First-principles data

Calculations on CaRh₄In₃ in P4/mmm with r²SCAN yield an electrons per atom (filled shells, Rh 4d) of 8.6, a band centre from the Fermi level (filled shells, Rh 4d) of -2.12 eV, an electrons per atom (filled shells, In 5s) of 1.1, a band centre from the Fermi level (filled shells, In 5s) of -6.40 eV, an electrons per atom (filled shells, In 5p) of 2.1 and a band centre from the Fermi level (filled shells, In 5p) of -3.40 eV.
With r2SCAN+rVV10, we obtain for Cs₂NaAcI₆ in Fm3̄m an electrons per atom (filled shells, Cs 5p) of 6.0, a band centre from the valence band top (filled shells, Cs 5p) of -7.58 eV, an electrons per atom (filled shells, Ac 6d) of 1.9, an electrons per atom (filled shells, Ac 5f) of 0.5, a band centre from the valence band top (filled shells, Ac 5f) of -1.46 eV and an electrons per atom (filled shells, I 5p) of 5.5.
With r²SCAN, we obtain for Hf₃Zn₇Al₂ in R3̄m an electrons per atom (filled shells, Hf 5d) of 3.6, a band centre from the Fermi level (filled shells, Hf 5d) of -1.72 eV, an electrons per atom (filled shells, Zn 3d) of 9.9, a band centre from the Fermi level (filled shells, Zn 3d) of -7.67 eV, an electrons per atom (filled shells, Al 3p) of 3.0 and a band centre from the Fermi level (filled shells, Al 3p) of -3.92 eV.
Calculations on Nd₂Te₄O₁₁ in C2/c with r²SCAN yield an electrons per atom (filled shells, Nd 5d) of 1.1, a band centre from the valence band top (filled shells, Nd 5d) of -3.17 eV, an electrons per atom (filled shells, Te 5s) of 1.3, a band centre from the valence band top (filled shells, Te 5s) of -8.06 eV, an electrons per atom (filled shells, Te 5p) of 1.9 and a band centre from the valence band top (filled shells, Te 5p) of -4.16 eV.
With r²SCAN, we obtain for La₂MgRh₂ in P4/mbm an electrons per atom (filled shells, La 5d) of 2.3, a band centre from the Fermi level (filled shells, La 5d) of -2.17 eV, an electrons per atom (filled shells, La 4f) of 0.2, a band centre from the Fermi level (filled shells, La 4f) of -1.59 eV, an electrons per atom (filled shells, Rh 4d) of 8.5 and a band centre from the Fermi level (filled shells, Rh 4d) of -2.04 eV.
With r2SCAN+U, we obtain for Mn(PO₄)(OH) in P1̄ an electrons per atom (filled shells, O 2p) of 5.0 and a band centre from the valence band top (filled shells, O 2p) of -3.15 eV.
Calculations on Mo2CoPt8 in C2/m with r²SCAN yield an electrons per atom (filled shells, Mo 4d) of 5.1, a band centre from the Fermi level (filled shells, Mo 4d) of -3.14 eV, an electrons per atom (filled shells, Co 3d) of 7.6, a band centre from the Fermi level (filled shells, Co 3d) of -2.58 eV, an electrons per atom (filled shells, Pt 5d) of 8.9 and a band centre from the Fermi level (filled shells, Pt 5d) of -3.76 eV.
Calculations on La2YAuTe5 in Cmc21 with r2SCAN+rVV10 yield an electrons per atom (filled shells, Te 5s) of 1.7, a band centre from the valence band top (filled shells, Te 5s) of -11.45 eV, an electrons per atom (filled shells, Te 5p) of 4.5 and a band centre from the valence band top (filled shells, Te 5p) of -3.00 eV.
Calculations on Mg₅PdZn₄ in P4/mmm with r²SCAN yield an electrons per atom (filled shells, Pd 4d) of 9.7, a band centre from the Fermi level (filled shells, Pd 4d) of -3.34 eV, an electrons per atom (filled shells, Zn 3d) of 10 and a band centre from the Fermi level (filled shells, Zn 3d) of -7.70 eV.
With r²SCAN, we obtain for CaAcRhZn in Amm2 an electrons per atom (filled shells, Ac 6d) of 2.5, a band centre from the Fermi level (filled shells, Ac 6d) of -2.03 eV, an electrons per atom (filled shells, Ac 5f) of 0.4, a band centre from the Fermi level (filled shells, Ac 5f) of -1.72 eV, an electrons per atom (filled shells, Rh 4d) of 8.6 and a band centre from the Fermi level (filled shells, Rh 4d) of -2.13 eV.
Calculations on W₃MoTe₂Se₆ in P6̄m2 with r2SCAN+rVV10 yield an electrons per atom (filled shells, W 5d) of 5.0, a band centre from the valence band top (filled shells, W 5d) of -3.42 eV, an electrons per atom (filled shells, Mo 4d) of 5.5, a band centre from the valence band top (filled shells, Mo 4d) of -2.35 eV, an electrons per atom (filled shells, Te 5s) of 1.8 and a band centre from the valence band top (filled shells, Te 5s) of -11.39 eV.
With r²SCAN, we obtain for Ti₄Co₂Zn₅ in P2/m an electrons per atom (filled shells, Ti 3d) of 3.1, a band centre from the Fermi level (filled shells, Ti 3d) of -1.83 eV, an electrons per atom (filled shells, Co 3d) of 7.9, a band centre from the Fermi level (filled shells, Co 3d) of -2.37 eV, an electrons per atom (filled shells, Zn 3d) of 10 and a band centre from the Fermi level (filled shells, Zn 3d) of -7.33 eV.
With r2SCAN+U, we obtain for CaCu2GaF8 in C2/m an electrons per atom (filled shells, F 2p) of 5.7 and a band centre from the Fermi level (filled shells, F 2p) of -5.88 eV.
Calculations on Fe4Ni5 in I4/mmm with r²SCAN yield an electrons per atom (filled shells, Fe 3d) of 6.7, a band centre from the Fermi level (filled shells, Fe 3d) of -3.29 eV, an electrons per atom (filled shells, Ni 3d) of 8.8 and a band centre from the Fermi level (filled shells, Ni 3d) of -2.53 eV.
With r²SCAN, we obtain for Ca3Ni4Ge4 in Immm an electrons per atom (filled shells, Ni 3d) of 9.0, a band centre from the Fermi level (filled shells, Ni 3d) of -1.86 eV, an electrons per atom (filled shells, Ge 4s) of 1.6, a band centre from the Fermi level (filled shells, Ge 4s) of -8.90 eV, an electrons per atom (filled shells, Ge 4p) of 3.5 and a band centre from the Fermi level (filled shells, Ge 4p) of -2.93 eV.
Calculations on La₃Ag₃Sb₄ in I4̄3d with r2SCAN+rVV10 yield an electrons per atom (filled shells, La 5d) of 2.2, a band centre from the valence band top (filled shells, La 5d) of -2.30 eV, an electrons per atom (filled shells, La 4f) of 0.2, a band centre from the valence band top (filled shells, La 4f) of -1.49 eV, an electrons per atom (filled shells, Ag 4d) of 9.7 and a band centre from the valence band top (filled shells, Ag 4d) of -5.26 eV.
With r2SCAN+rVV10, we obtain for C₁₃H₉BrF₅N in Pc an electrons per atom (filled shells, C 2p) of 2.6, a band centre from the valence band top (filled shells, C 2p) of -5.06 eV, an electrons per atom (filled shells, H 1s) of 0.6, a band centre from the valence band top (filled shells, H 1s) of -5.62 eV, an electrons per atom (filled shells, N 2p) of 3.5 and a band centre from the valence band top (filled shells, N 2p) of -7.55 eV.
With r²SCAN, we obtain for Hg₂OsF₈ in P1̄ an electrons per atom (filled shells, Hg 5d) of 9.9, a band centre from the valence band top (filled shells, Hg 5d) of -5.83 eV, an electrons per atom (filled shells, Os 5d) of 5.3, a band centre from the valence band top (filled shells, Os 5d) of -3.89 eV, an electrons per atom (filled shells, F 2p) of 5.6 and a band centre from the valence band top (filled shells, F 2p) of -5.17 eV.
With r²SCAN, we obtain for Hf2ZnAl3 in P63/mmc an electrons per atom (filled shells, Hf 5d) of 3.3, a band centre from the Fermi level (filled shells, Hf 5d) of -1.79 eV, an electrons per atom (filled shells, Zn 3d) of 9.9, a band centre from the Fermi level (filled shells, Zn 3d) of -7.74 eV, an electrons per atom (filled shells, Al 3p) of 2.5 and a band centre from the Fermi level (filled shells, Al 3p) of -3.71 eV.
Calculations on Tl₄Pu₃TiS₈ in R3̄m with r2SCAN+rVV10 yield an electrons per atom (filled shells, Ti 3d) of 2.6, a band centre from the valence band top (filled shells, Ti 3d) of -2.44 eV, an electrons per atom (filled shells, S 3p) of 4.5 and a band centre from the valence band top (filled shells, S 3p) of -3.33 eV.
Calculations on InAl₃(BO₃)₄ in R32 with r²SCAN yield an electrons per atom (filled shells, In 5s) of 0.6, a band centre from the valence band top (filled shells, In 5s) of -5.19 eV, an electrons per atom (filled shells, In 5p) of 0.7, a band centre from the valence band top (filled shells, In 5p) of -3.63 eV, an electrons per atom (filled shells, Al 3p) of 0.7 and a band centre from the valence band top (filled shells, Al 3p) of -4.45 eV.
Calculations on ScSbSe₃ in P2₁/m with r2SCAN+rVV10 yield an electrons per atom (filled shells, Sc 3d) of 1.6, an electrons per atom (filled shells, Sb 5s) of 1.9, a band centre from the valence band top (filled shells, Sb 5s) of -8.79 eV, an electrons per atom (filled shells, Sb 5p) of 2.5, an electrons per atom (filled shells, Se 4p) of 4.6 and a band centre from the valence band top (filled shells, Se 4p) of -3.02 eV.
Calculations on WMo₂Se₂S₄ in P6̄m2 with r2SCAN+rVV10 yield an electrons per atom (filled shells, W 5d) of 5.0, a band centre from the valence band top (filled shells, W 5d) of -2.95 eV, an electrons per atom (filled shells, Mo 4d) of 5.1, a band centre from the valence band top (filled shells, Mo 4d) of -3.78 eV, an electrons per atom (filled shells, Se 4p) of 4.2 and a band centre from the valence band top (filled shells, Se 4p) of -3.49 eV.
With r²SCAN, we obtain for ScRuZn₄ in F4̄3m an electrons per atom (filled shells, Sc 3d) of 2.2, a band centre from the Fermi level (filled shells, Sc 3d) of -1.50 eV, an electrons per atom (filled shells, Ru 4d) of 7.8, a band centre from the Fermi level (filled shells, Ru 4d) of -1.36 eV, an electrons per atom (filled shells, Zn 3d) of 9.9 and a band centre from the Fermi level (filled shells, Zn 3d) of -7.31 eV.